Simulation summary

Formula; Functional; Spin-orbit-corrected G0W0 inversion energy (positive for normal, negative for inverted ordering) [eV]; Theoretical direct band gap at the same k-point (G0W0, no SOC) [eV]
InAs (indium monoarsenide); G0W0@HSE06, with HSE06's spin-orbit coupling; 0.41; 0.53